[DFT-HSE06] AlBr4Cu (space group #82): volume of the unit cell (Z = 2) = 387.5 Å³
[PET-OMAD-S (machine-learned potential)] CGaGeTa (space group #160): volume of the unit cell (hexagonal axes, 12 atoms) = 201.6 Å³